[a thermal average over PBEsol's bands (fitted to HSE06's, with spin-orbit coupling)] ZB indium phosphide: conductivity effective mass of holes from the HSE06 band structure = 0.552 m_e